## orthorhombic LaGaO3 (Pnma, #62)
r2SCAN+D3 results
unit cell volume (20 atoms): 234.2 Å³

## TiV2Si2C5 (P3m1, #156)
r2SCAN-L results
unit cell volume: 113.2 Å³
number of formula units Z: 1

## AuCd-type MoIr
r2SCAN results
volume of the unit cell (4 atoms): 59.17 Å³
volume per atom: 14.79 Å³

## TaNbO5 (Pm)
optB88-vdW results
volume of the unit cell (7 atoms): 98.33 Å³
volume per atom: 14.05 Å³